Calculated properties

Formula; Symmetry; Theory; Highest vibration at Γ, without the longitudinal shift [cm⁻¹]; Strongest Raman line between 120 and 400 cm⁻¹ [cm⁻¹]; Scattering efficiency of the strongest Raman line between 120 and 400 cm⁻¹ [10⁻⁹ per cm and steradian]; Share of the strongest Raman line between 120 and 400 cm⁻¹ in the spectrum's area [%]; Scattering efficiency of all the Raman lines between 120 and 400 cm⁻¹, longitudinal ones aside [10⁻⁹ per cm and steradian]
cristobalite-type BPO4; I-4; r²SCAN; 1129; 239; 10.1; 10; 10.1